Simulation summary

crystal  symmetry  method  shortest center-to-vertex distance in the W coordination polyhedron [Å]  maximum first-shell bond length around tungsten [Å]
monoclinic WAlO4  C2/m  hybrid DFT (HSE06)  1.903  2.024